With DFT-r2SCAN, we obtain for In8AgCa2 (P4/mmm) a density of states at the Fermi level of 0.47 per eV per atom. Calculations on Ir8ZrY3 (R3m) with DFT-r2SCAN yield a density of states at the Fermi level of 0.47 per eV per atom. With DFT-r2SCAN, we obtain for YMg8Zn4 (I4/mmm) a density of states at the Fermi level of 0.31 per eV per atom. With DFT-r2SCAN, we obtain for SnK6F12 (R-3) a density of states at the Fermi level of 0.68 per eV per atom. Calculations on GaAuLa6 (I4/mmm) with DFT-r2SCAN yield a density of states at the Fermi level of 0.97 per eV per atom. With r²SCAN+rVV10, we obtain for ScY3La4Se8 (R-3m) a density of states at the Fermi level of 0.51 per eV per atom. Calculations on GaCu2Sr (P63/mmc) with DFT-r2SCAN yield a density of states at the Fermi level of 0.39 per eV per atom. With DFT-r2SCAN, we obtain for Sr2Zn2Ga (C2/m) a density of states at the Fermi level of 0.55 per eV per atom. With DFT-r2SCAN, we obtain for Zr2RuIn (P2/m) a density of states at the Fermi level of 0.69 per eV per atom. With DFT-r2SCAN, we obtain for Pd2CoSc5 (Pbam) a density of states at the Fermi level of 0.58 per eV per atom. Calculations on Rh2RuCoLa8 (P2/m) with DFT-r2SCAN yield a density of states at the Fermi level of 0.77 per eV per atom. With DFT-r2SCAN, we obtain for Sc2YS (R3m) a density of states at the Fermi level of 0.43 per eV per atom. With DFT-r2SCAN, we obtain for Zn4PdRh2 (I4/mmm) a density of states at the Fermi level of 0.15 per eV per atom. With r²SCAN+rVV10, we obtain for Fr2Cr3Se6 (C2/m) a density of states at the Fermi level of 0.32 per eV per atom. Calculations on Cu4HfSc2Ge4 (Immm) with DFT-r2SCAN yield a density of states at the Fermi level of 0.25 per eV per atom. With DFT-r2SCAN, we obtain for FeCaSi2 (P21/m) a density of states at the Fermi level of 0.39 per eV per atom. Calculations on MgCe2Rb3Se6 (C2/m) with r²SCAN+rVV10 yield a density of states at the Fermi level of 0.91 per eV per atom. With DFT-r2SCAN, we obtain for CaRhIn4 (Pmma) a density of states at the Fermi level of 0.21 per eV per atom. Calculations on Sc4Ru2ZnSn (R-3m) with DFT-r2SCAN yield a density of states at the Fermi level of 0.45 per eV per atom. With DFT-r2SCAN, we obtain for Zn2EuSi2O7 (Cmcm) a density of states at the Fermi level of 0.076 per eV per atom. With DFT-r2SCAN, we obtain for Ni2CoTi3 (P-3m1) a density of states at the Fermi level of 1.01 per eV per atom. With DFT-r2SCAN, we obtain for La2CoIn (P4/mmm) a density of states at the Fermi level of 0.62 per eV per atom. Calculations on La2TiIr3Ge4 (P-4m2) with DFT-r2SCAN yield a density of states at the Fermi level of 0.68 per eV per atom. Calculations on Ti3ZrAs2 (I4mm) with DFT-r2SCAN yield a density of states at the Fermi level of 0.51 per eV per atom. With DFT-r2SCAN, we obtain for PtPdV (Cmcm) a density of states at the Fermi level of 0.52 per eV per atom. Calculations on Ni2CaSi3 (Cmcm) with DFT-r2SCAN yield a density of states at the Fermi level of 0.22 per eV per atom. Calculations on GaV4Ti (Cmmm) with DFT-r2SCAN yield a density of states at the Fermi level of 0.62 per eV per atom. Calculations on Ce5Si3 (I4/mcm) with DFT-r2SCAN yield a density of states at the Fermi level of 1.16 per eV per atom. Calculations on In6ZnMg5 (Immm) with DFT-r2SCAN yield a density of states at the Fermi level of 0.36 per eV per atom. Calculations on RuCoScGe (F-43m) with DFT-r2SCAN yield a density of states at the Fermi level of 0.099 per eV per atom. Calculations on LiNi4Cd (F-43m) with DFT-r2SCAN yield a density of states at the Fermi level of 0.61 per eV per atom. Calculations on Al3AgTa2 (P63/mmc) with DFT-r2SCAN yield a density of states at the Fermi level of 0.19 per eV per atom.